Cs2PSe5 (P-1) by r²SCAN+rVV10 → calculated bandgap 1.72 eV
Mg2GeSiN4 (I-4) by evGW@r²SCAN → calculated E_g (direct) 5.352 eV
LiCu2AsSe4 (I-42m) by DFT-r2SCAN → electron effective mass m_n* (density of states) 0.22 m₀, effective conduction band density of states (300 K) 2.7e+18 cm⁻³, energy separation to the next conduction band 1.42 eV, hole effective mass 0.65 m₀, effective hole mass for density of states calculations 1.4 m₀, effective density of states at the valence band edge at 300 K 4.2e+19 cm⁻³
Y2Cu4ZnSi3 (P-4m2) by DFT-r2SCAN → ε_2^inter(3 eV) 12, ε_2^inter(5 eV) 8.7
ZrIr7 (Fm-3m) by DFT-HSE06 → formation energy from the elements -0.45 eV atom⁻¹
C6H8MnO4S2 (P21212) by r²SCAN+rVV10 → maximum spin moment within an atomic sphere 4.11 μB, splitting between spin-up and spin-down bands averaged over the top 1 eV of filled states 0.002 eV, mean spin-splitting energy over the first 1 eV of the unoccupied bands 0.012 eV, min E(other magnetic orders) − min E(altermagnetic orders) 0.0 meV per magnetic atom
Cd4MgSe2Te3 (R3m) by optB88-vdW (remark: doubtful: it includes the strain energy of another functional's geometry) → formation energy from the elements -0.58 eV atom⁻¹
RbAgNiCl6 (P312) by r²SCAN+U+rVV10 → energy separation to the next valence band of the same spin 0.00 eV
NaTmMgCl6 (P-31c) by r²SCAN+rVV10 → electron effective mass m_n* (density of states) 7.8 m₀, effective conduction band density of states (300 K) 5.4e+20 cm⁻³, energy separation to the next conduction band 0.00 eV, hole effective mass 3.1 m₀, effective hole mass for density of states calculations 7.4 m₀, effective density of states at the valence band edge at 300 K 5.1e+20 cm⁻³
KCe2CuS4 (Cmcm) by DFT-r2SCAN → CBM effective mass 1.00 m₀
SrMnNiGe2 (I-4m2), neutral v_Mn defect, periodic cell with 25 atoms by DFT-PBEsol → electronic DOS in a window of about ±0.4 eV centered on the Fermi energy 0.602 states/eV per atom, spin polarization around the Fermi energy 5.30 %, net spin magnetisation per cell 9.107 μB, largest local spin magnetic moment μ_spin 2.521 μB
Hf3Te4 (C2/m) by r²SCAN+rVV10 → ε_2^inter(3 eV) 9.5, ε_2^inter(5 eV) 9.5
CaCuSiO4·H2O (P21/c) by r²SCAN shifted to the HSE06 gap → direct optical absorption onset E_onset at 1 μm⁻¹ 4.20 eV, calculated offset of the absorption onset above the band gap 0.02 eV, direct optical absorption onset E_onset at 10 μm⁻¹ 4.24 eV, linear absorption coefficient (direct transitions, 589 nm) 0.00 per μm, theoretical maximum power conversion efficiency of a 0.5 μm thick solar cell from direct absorption 0.0 %
Ti4RhPd (P4/mmm) by rev-vdW-DF2 → formation energy from the elements -0.56 eV atom⁻¹
amorphous Ta0.7Nb0.18Bi0.12O2.38 by r²SCAN+rVV10 (remark: a learned potential made the glass) → mass per unit volume 7.109 g/cm^3, Young's modulus E 82.504 GPa, ⟨CN_cation⟩ 5.700, bond length (mean) 2.010 angstrom, energy of formation ΔE_f -2.850 eV atom⁻¹
HfZrO4 (Pc), Sr on Hf's site next to W on Hf's site, an ordered alloy by PBE0 (remark: some electrons of Sr_Hf–W_Hf(-5) may be the host's own; Sr_Hf–W_Hf(-5) may not be converged) → transition level ε(3-/5-) measured from the VBM 5.57 eV